Calculated properties

Ag₃TeS [P1̄]
functional: DFT (r2SCAN)
mass per unit volume: 6.99 g/cm3
formation energy ΔEcp relative to the most competing phases: 59 meV atom⁻¹
cohesive energy of the solid: 2.81 eV/atom
total DOS at the Fermi energy: 0.25 per eV per atom

scandium(III) phosphate [P6₂22]
functional: hybrid DFT (HSE06)
mass per unit volume: 2.180 g/cm3
mean NN distance: 1.598 angstrom
cell parameter a: 5.493 angstrom
lattice constant c: 12.24 angstrom
average Sc-site bond length (4 nearest neighbors): 1.959 angstrom
expt.: ScPO4 (tetragonal, I41/amd): density = 3.7 g/cm³

TaW3B4 [Pm]
functional: DFT (r2SCAN)
mass per unit volume: 15.25 g/cm3
formation energy ΔEcp relative to the most competing phases: 21 meV atom⁻¹
cohesive energy of the solid: 7.55 eV/atom
total DOS at the Fermi energy: 0.36 per eV per atom

amorphous Ge29As13Sb13Te45
functional: a learned potential
ρ_mass: 5.478 g/cm3
atomic number density ρ0: 31.706 atoms/nm³
mean coordination number ⟨r⟩: 3.052

Mg₃Fe₂PdO₄(BO₃)₂ [Pbam]
functional: r2SCAN+U
mass per unit volume: 4.43 g/cm3
formation energy ΔEcp relative to the most competing phases: 71 meV atom⁻¹

boron monoselenide [R3̄m]
functional: r2SCAN+rVV10
mass per unit volume: 4.58 g/cm3
formation energy ΔEcp relative to the most competing phases: 12 meV atom⁻¹
cohesive energy of the solid: 4.71 eV/atom

KCr₂F₁₂ [P1̄]
functional: r2SCAN+U+rVV10
mass per unit volume: 3.25 g/cm3

amorphous Si62B31La7 oxynitride with 38% N
functional: r2SCAN+rVV10
remark: a learned potential made the glass
mass density ρm: 2.820 g/cm3
Young's modulus E: 105.721 GPa
average cation CN: 3.822
average bond length: 1.711 angstrom
per-atom formation energy: -2.132 eV/atom